DFT results

KCa2YBr8 in #10 by r²SCAN + spin-orbit coupling → band gap Eg including spin-orbit coupling (r2SCAN) 4.31 eV